Simulation summary

| Crystal | Theory | Shortest distance across [Å] |
|---|---|---|
| P42/nmc HfO2(001) on Cmc21 SrBi2Ta2O9(100) | r2SCAN+rVV10 | 2.12 |